Computed values

* Zn2GeSiAs4 (I-4), (110) face, top layer ZnGeAs2, then ZnSiAs2, from the bulk band edges: HSE06 surface electron affinity χ 3.89 eV
* MgTi2O2(PO4)2 (P21/c), (10-1) face, top layer O, then O, O, a half-occupied layer of P, O, O and Ti, from the bulk band edges: HSE06 surface electron affinity χ 5.45 eV
* Cd3ZnS4 (R3m), (11-20) surface, 8.1 Å film: PBEsol surface electron affinity χ 4.23 eV
* Be4Te3Se (P-4m2), (100) face, top layer Be2TeSe, then Be2Te2, from the bulk band edges: HSE06 surface electron affinity χ 3.04 eV
* skutterudite Co2Ge3S3 (R-3), (01-12) surface, ending in half a plane of S over Ge2S2, from the bulk band edges: r2SCAN surface electron affinity χ 4.13 eV
* MgRhF6 (R-3), (10-11) face, top layer a half-occupied layer of Mg, then F, from the bulk band edges: r2SCAN surface electron affinity χ 7.76 eV
* Ag2BeSnS4 (I-42m), (103) surface, ending in S over Sn, from the bulk band edges: HSE06 surface electron affinity χ 4.69 eV
* La2O2(CN2) (P-3m1), (01-11) face, top layer O, then N, from the bulk band edges: r2SCAN surface electron affinity χ 1.31 eV
* Zr2Pd2GaBi (I-42d), (001) face, top layer 2 Pd, then Zr, from the bulk band edges: HSE06 surface electron affinity χ 3.66 eV
* 8H-SiC (P63mc), (11-20) surface, ending in SiC over SiC, from the bulk band edges: r2SCAN surface electron affinity χ 4.01 eV; vs expt.: SiC (phase not stated): surface electron affinity = 4 eV
* marcasite-type FeP2, (110) face, top layer P, then P and 2 Fe, from the bulk band edges: r2SCAN surface electron affinity χ 4.95 eV
* La3CuO6 (P2/m), (110) face, top layer O, then O and LaO, from the bulk band edges: HSE06 surface electron affinity χ 4.01 eV
* ZnMoO4 (P-1), (010) face, top layer a half-occupied layer of O, then ZnO (out of Zn2MoO2), Mo, O, a half-occupied layer of O and 2 O, from the bulk band edges: r2SCAN surface electron affinity χ 3.95 eV
* CdIn4P4S (R3m), (11-20) face, top layer CdIn4P4S, then CdIn4P4S, from the bulk band edges: HSE06 surface electron affinity χ 4.27 eV
* TiS3 (P21/m), (100) face, top layer S, then S and Ti, from the bulk band edges: r2SCAN+rVV10 surface electron affinity χ 4.89 eV
* CdHgO2 (R-3m), (11-20) surface, 5.2 Å film: LDA surface electron affinity χ 4.27 eV
* BeCdSi2P4 (I-4), (110) face, top layer P, then BeSi, from the bulk band edges: r2SCAN surface electron affinity χ 4.23 eV
* MgCdGe2P4 (I-4), (101) face, top layer a half-occupied layer of P, then Mg, from the bulk band edges: HSE06 surface electron affinity χ 2.99 eV
* Mg2Sc2MnS6, (110)-oriented film, approximately 10 Å thick, indexed in the ordered unit cell, with O on the outermost S sites: HISS electron affinity χ 2.03 eV
* Ba7Ir6O19 (C2/m), (201) face, top layer BaO, then Ir, from the bulk band edges: HSE06 surface electron affinity χ 3.39 eV
* C12H16AgBF4N4O2 (P-4), (111) face, top layer a half-occupied layer of H, then 2 H, a half-occupied layer of C, CN (out of CH2N), H, C (out of CN) and H, from the bulk band edges: HSE06 surface electron affinity χ 0.96 eV
* Ni2PtF8 (C2/m), (110) face, 10.8 Å thick film: HISS (remark: not the ground state) surface electron affinity χ 3.70 eV
* Mn2In2O7 (Fd-3m), (110) face, top layer a half-occupied layer of MnIn, then 2 O, from the bulk band edges: HSE06 surface electron affinity χ 4.19 eV
* Ba4MgSi2N6 (Fddd), (001) face, top layer Ba, then Ba and 2 N, from the bulk band edges: HSE06 (remark: The ionisation energy lies outside the usual range, so it may be wrong) surface electron affinity χ -1.02 eV
* Li2BeSiO4 (Pc), (010) face, top layer O, then LiBe, O and O, from the bulk band edges: r2SCAN surface electron affinity χ 0.15 eV
* Y4Hf3O12 (P-1), (001) face, top layer 2 O, then Hf, from the bulk band edges: HSE06 surface electron affinity χ 1.69 eV
* Mn4OF6 (P42/nmc), (100) face, top layer 2 F, then 2 Mn, from the bulk band edges: HSE06 surface electron affinity χ 1.99 eV
* hexagonal Li3P, (10-11) face, top layer Li, then 2 Li, from the bulk band edges: HSE06 surface electron affinity χ 1.92 eV
* CrSCl, sheet: HISS (remark: doubtful) electron affinity χ 4.64 eV
* In5Cl3I2 (C2/m), (100) face, 19.0 Å thick film: HSE03 surface electron affinity χ 3.30 eV
* Ba2CdB6O12 (R-3), (10-11) face, top layer O, then O, from the bulk band edges: r2SCAN surface electron affinity χ 1.90 eV
* P2TeS6 (R3), (0001) surface, ending in 3 S over P, from the bulk band edges: HSE06 surface electron affinity χ 4.43 eV